La3Mg2Pd2Si4 (space group Immm) by r²SCAN => plasma frequency 2.45 eV, rms Fermi velocity 3.48 ×10⁵ m/s, resistivity times mean free path 31.3 ×10⁻¹⁶ Ω m², lowest plasma frequency 1.90 eV, highest plasma frequency 2.92 eV, resistivity times mean free path along best axis 25.9 ×10⁻¹⁶ Ω m²
tetragonal Al2 Co2 Fe2 Ir1 Ni1 (space group P-4m2, #115) by r²SCAN => plasma frequency 5.08 eV, rms Fermi velocity 5.60 ×10⁵ m/s, resistivity times mean free path 14.3 ×10⁻¹⁶ Ω m², lowest plasma frequency 4.64 eV, highest plasma frequency 5.28 eV, resistivity times mean free path along best axis 13.6 ×10⁻¹⁶ Ω m²
Zr2Ti5Co2Zn (space group P4/mbm) by r²SCAN => plasma frequency 2.54 eV, rms Fermi velocity 1.95 ×10⁵ m/s, resistivity times mean free path 16.7 ×10⁻¹⁶ Ω m², lowest plasma frequency 1.66 eV, highest plasma frequency 3.73 eV, resistivity times mean free path along best axis 8.82 ×10⁻¹⁶ Ω m²
tetragonal Al4 Mg5 Zn4 (space group I4/m, #87) by r²SCAN => plasma frequency 6.61 eV, rms Fermi velocity 9.19 ×10⁵ m/s, resistivity times mean free path 11.0 ×10⁻¹⁶ Ω m², lowest plasma frequency 5.99 eV, highest plasma frequency 7.72 eV, resistivity times mean free path along best axis 8.75 ×10⁻¹⁶ Ω m²
monoclinic Cu2 La2 Pd1 (space group C2/m, #12) by r²SCAN => plasma frequency 2.84 eV, rms Fermi velocity 3.47 ×10⁵ m/s, resistivity times mean free path 22.7 ×10⁻¹⁶ Ω m², lowest plasma frequency 2.44 eV, highest plasma frequency 3.31 eV, resistivity times mean free path along best axis 17.0 ×10⁻¹⁶ Ω m²
tetragonal La1 Sc1 Sn1 (space group P4/nmm, #129) by r²SCAN => plasma frequency 2.01 eV, rms Fermi velocity 2.75 ×10⁵ m/s, resistivity times mean free path 36.2 ×10⁻¹⁶ Ω m², lowest plasma frequency 1.73 eV, highest plasma frequency 2.13 eV, resistivity times mean free path along best axis 32.7 ×10⁻¹⁶ Ω m²
tetragonal Ag1 Nb2 Pt9 (space group P4/mmm, #123) by r²SCAN => plasma frequency 3.01 eV, rms Fermi velocity 3.46 ×10⁵ m/s, resistivity times mean free path 21.3 ×10⁻¹⁶ Ω m², lowest plasma frequency 2.70 eV, highest plasma frequency 3.16 eV, resistivity times mean free path along best axis 20.5 ×10⁻¹⁶ Ω m²
tetragonal Ir1 Nb5 Pt4 (space group P4/mmm, #123) by r²SCAN => plasma frequency 6.10 eV, rms Fermi velocity 6.30 ×10⁵ m/s, resistivity times mean free path 8.77 ×10⁻¹⁶ Ω m², lowest plasma frequency 4.68 eV, highest plasma frequency 6.70 eV, resistivity times mean free path along best axis 7.29 ×10⁻¹⁶ Ω m²
rhombohedral Co1 Ta1 (space group R-3m, #166) by r²SCAN => plasma frequency 1.77 eV, rms Fermi velocity 1.40 ×10⁵ m/s, lowest plasma frequency 1.16 eV, highest plasma frequency 2.00 eV
Mg6NiPd5 (space group Cmmm) by r²SCAN => plasma frequency 6.36 eV, rms Fermi velocity 8.45 ×10⁵ m/s, resistivity times mean free path 11.8 ×10⁻¹⁶ Ω m², lowest plasma frequency 5.66 eV, highest plasma frequency 7.48 eV, resistivity times mean free path along best axis 9.21 ×10⁻¹⁶ Ω m²
tetragonal Bi1 Pd1 Sr1 (space group I41md, #109) by r²SCAN+rVV10 => plasma frequency 3.49 eV, rms Fermi velocity 5.97 ×10⁵ m/s, resistivity times mean free path 24.4 ×10⁻¹⁶ Ω m², lowest plasma frequency 3.16 eV, highest plasma frequency 3.65 eV, resistivity times mean free path along best axis 22.1 ×10⁻¹⁶ Ω m²
orthorhombic Au3 Zn2 (space group Fdd2, #43) by r²SCAN => plasma frequency 6.31 eV, rms Fermi velocity 10.7 ×10⁵ m/s, resistivity times mean free path 13.8 ×10⁻¹⁶ Ω m², lowest plasma frequency 6.01 eV, highest plasma frequency 6.62 eV, resistivity times mean free path along best axis 12.6 ×10⁻¹⁶ Ω m²
tetragonal La1 Ni1 Rh1 Sb1 Sn1 (space group P4/nmm, #129) by r²SCAN => plasma frequency 3.45 eV, rms Fermi velocity 3.69 ×10⁵ m/s, resistivity times mean free path 16.7 ×10⁻¹⁶ Ω m², lowest plasma frequency 3.03 eV, highest plasma frequency 3.64 eV, resistivity times mean free path along best axis 15.2 ×10⁻¹⁶ Ω m²
tetragonal Ca1 Os1 Si1 (space group P4/nmm, #129) by r²SCAN => plasma frequency 2.48 eV, rms Fermi velocity 3.52 ×10⁵ m/s, resistivity times mean free path 29.5 ×10⁻¹⁶ Ω m², lowest plasma frequency 1.11 eV, highest plasma frequency 2.93 eV, resistivity times mean free path along best axis 21.5 ×10⁻¹⁶ Ω m²
tetragonal Ge2 Np1 Pd2 (space group I4/mmm, #139) by r²SCAN => plasma frequency 4.16 eV, rms Fermi velocity 4.89 ×10⁵ m/s, resistivity times mean free path 14.8 ×10⁻¹⁶ Ω m², lowest plasma frequency 3.57 eV, highest plasma frequency 5.14 eV, resistivity times mean free path along best axis 10.4 ×10⁻¹⁶ Ω m²
orthorhombic Au7 Sc1 Zn5 (space group Imm2, #44) by r²SCAN => plasma frequency 4.79 eV, rms Fermi velocity 6.30 ×10⁵ m/s, resistivity times mean free path 14.8 ×10⁻¹⁶ Ω m², lowest plasma frequency 4.47 eV, highest plasma frequency 5.07 eV, resistivity times mean free path along best axis 13.6 ×10⁻¹⁶ Ω m²
rhombohedral Cu1 La1 Pd4 Zn2 (space group R-3m, #166) by r²SCAN => plasma frequency 4.40 eV, rms Fermi velocity 5.62 ×10⁵ m/s, resistivity times mean free path 15.0 ×10⁻¹⁶ Ω m², lowest plasma frequency 4.37 eV, highest plasma frequency 4.47 eV, resistivity times mean free path along best axis 14.9 ×10⁻¹⁶ Ω m²
tetragonal Ba2 Ga3 Sn4 Zn1 (space group P-4m2, #115) by r²SCAN => plasma frequency 4.80 eV, rms Fermi velocity 9.50 ×10⁵ m/s, resistivity times mean free path 23.0 ×10⁻¹⁶ Ω m², lowest plasma frequency 1.29 eV, highest plasma frequency 5.80 eV, resistivity times mean free path along best axis 16.2 ×10⁻¹⁶ Ω m²
orthorhombic Ga1 Ni2 Y1 (space group Pmma, #51) by r²SCAN => plasma frequency 4.24 eV, rms Fermi velocity 4.71 ×10⁵ m/s, resistivity times mean free path 13.6 ×10⁻¹⁶ Ω m², lowest plasma frequency 3.78 eV, highest plasma frequency 4.73 eV, resistivity times mean free path along best axis 10.6 ×10⁻¹⁶ Ω m²
tetragonal In1 W1 Zr2 (space group P4/mmm, #123) by r²SCAN => plasma frequency 3.90 eV, rms Fermi velocity 4.74 ×10⁵ m/s, resistivity times mean free path 16.0 ×10⁻¹⁶ Ω m², lowest plasma frequency 3.18 eV, highest plasma frequency 4.21 eV, resistivity times mean free path along best axis 14.0 ×10⁻¹⁶ Ω m²
rhombohedral Nb4 Ni6 Ta3 (space group R-3m, #166) by r²SCAN => plasma frequency 2.74 eV, rms Fermi velocity 1.98 ×10⁵ m/s, resistivity times mean free path 14.2 ×10⁻¹⁶ Ω m², lowest plasma frequency 2.55 eV, highest plasma frequency 3.09 eV, resistivity times mean free path along best axis 11.5 ×10⁻¹⁶ Ω m²
tetragonal Co2 Ga5 Ti1 (space group I4/mmm, #139) by r²SCAN => plasma frequency 3.01 eV, rms Fermi velocity 3.16 ×10⁵ m/s, resistivity times mean free path 19.2 ×10⁻¹⁶ Ω m², lowest plasma frequency 2.41 eV, highest plasma frequency 3.27 eV, resistivity times mean free path along best axis 16.4 ×10⁻¹⁶ Ω m²
orthorhombic Pt11 W3 (space group Amm2, #38) by r²SCAN => plasma frequency 2.74 eV, rms Fermi velocity 2.63 ×10⁵ m/s, resistivity times mean free path 19.2 ×10⁻¹⁶ Ω m², lowest plasma frequency 2.22 eV, highest plasma frequency 3.22 eV, resistivity times mean free path along best axis 14.5 ×10⁻¹⁶ Ω m²
VCo2B4 (space group Immm) by r²SCAN => plasma frequency 4.27 eV, rms Fermi velocity 4.22 ×10⁵ m/s, resistivity times mean free path 12.1 ×10⁻¹⁶ Ω m², lowest plasma frequency 3.48 eV, highest plasma frequency 4.93 eV, resistivity times mean free path along best axis 9.07 ×10⁻¹⁶ Ω m²
orthorhombic Au1 Cu4 Zn3 (space group Pmma, #51) by r²SCAN => plasma frequency 7.31 eV, rms Fermi velocity 9.97 ×10⁵ m/s, resistivity times mean free path 9.58 ×10⁻¹⁶ Ω m², lowest plasma frequency 7.04 eV, highest plasma frequency 7.46 eV, resistivity times mean free path along best axis 9.07 ×10⁻¹⁶ Ω m²
orthorhombic Al1 La6 Zn5 (space group Cmmm, #65) by r²SCAN => plasma frequency 3.37 eV, rms Fermi velocity 3.37 ×10⁵ m/s, resistivity times mean free path 16.5 ×10⁻¹⁶ Ω m², lowest plasma frequency 3.34 eV, highest plasma frequency 3.40 eV, resistivity times mean free path along best axis 15.6 ×10⁻¹⁶ Ω m²
Zr4GaC2P (space group P-6m2) by r²SCAN => plasma frequency 3.75 eV, rms Fermi velocity 5.14 ×10⁵ m/s, resistivity times mean free path 18.2 ×10⁻¹⁶ Ω m², lowest plasma frequency 1.41 eV, highest plasma frequency 4.48 eV, resistivity times mean free path along best axis 12.7 ×10⁻¹⁶ Ω m²
monoclinic Ca1 Mn1 O6 Ru1 Sr1 (space group P21, #4) by r²SCAN+U => plasma frequency 1.80 eV, rms Fermi velocity 3.86 ×10⁵ m/s, resistivity times mean free path 62.7 ×10⁻¹⁶ Ω m², lowest plasma frequency 1.41 eV, highest plasma frequency 1.97 eV, resistivity times mean free path along best axis 51.1 ×10⁻¹⁶ Ω m²
orthorhombic Ba2 Ni3 Si5 (space group Ibam, #72) by r²SCAN => plasma frequency 2.22 eV, rms Fermi velocity 3.02 ×10⁵ m/s, resistivity times mean free path 33.6 ×10⁻¹⁶ Ω m², lowest plasma frequency 0.76 eV, highest plasma frequency 3.10 eV, resistivity times mean free path along best axis 17.5 ×10⁻¹⁶ Ω m²
MnNi4Au (space group F-43m) by r²SCAN => plasma frequency 4.77 eV, rms Fermi velocity 3.51 ×10⁵ m/s, resistivity times mean free path 10.4 ×10⁻¹⁶ Ω m², spin polarisation of current 57 %
tetragonal Ag1 Au2 Ba1 Ga1 (space group I-4m2, #119) by r²SCAN => plasma frequency 4.92 eV, rms Fermi velocity 7.68 ×10⁵ m/s, resistivity times mean free path 16.1 ×10⁻¹⁶ Ω m², lowest plasma frequency 3.84 eV, highest plasma frequency 5.38 eV, resistivity times mean free path along best axis 13.5 ×10⁻¹⁶ Ω m²
hexagonal Cd1 Y1 Zn1 (space group P-62m, #189) by r²SCAN => plasma frequency 3.56 eV, rms Fermi velocity 4.33 ×10⁵ m/s, resistivity times mean free path 18.2 ×10⁻¹⁶ Ω m², lowest plasma frequency 2.39 eV, highest plasma frequency 5.16 eV, resistivity times mean free path along best axis 9.06 ×10⁻¹⁶ Ω m²